Calculated properties

| Formula | Space group | Method | Result |
|---|---|---|---|
| Y$_{2}$Ir$_{4}$Ge$_{3}$Si | P$\bar{4}$m2, No. 115 | DFT-r2SCAN | shear modulus G 54.1 GPa; elastic modulus (E) 147 GPa; Poisson coefficient 0.36; calculated density 11.3 g/cc; bulk modulus B 179 GPa; universal anisotropy factor A$_{U}$ 0.03 |
| ZrMo$_{2}$N | P4/nmm, No. 129 | DFT-r2SCAN | shear modulus G 127 GPa; elastic modulus (E) 326 GPa |